Calculated properties

compound	symmetry	functional	remark	net moment per formula unit [μB]
SrNb2O3(PO4)2	R-3c	r2SCAN meta-GGA	-	0.00
cubic Ag12RuO4(PO4)3	#196	r2SCAN meta-GGA	the magnetic order is undecided	1.19
hexagonal ReRh2Ir intermetallic	#194	r2SCAN meta-GGA	-	0.00
tetragonal rubidium iron chloride Rb3FeCl5	#97	r2SCAN+U+rVV10	the magnetic order is undecided	0.00